Simulation summary

crystal  symmetry  case  method  percentage ratio of third-order to harmonic forces under classical thermal sampling  4ph percentage of the scattering rate of heat-carrying modes  percent of lattice heat conduction due to interband phonon tunneling
SmAsO4  I41/amd  at 600 K  r²SCAN  21  11  8
CuGa5Te8  P-42m  at 300 K  r2SCAN+rVV10  19  8  2